Cr1 Nd1 Se3 (space group Pnma) by DFT (PBE) => unit cell volume 439.8 Å³, number of formula units Z 4
Pd2 Si4 Ti1 V1 (space group P4/mmm) by PET-MAD-S 1.6 (machine-learned potential) => cell volume (Z = 1) 107.7 Å³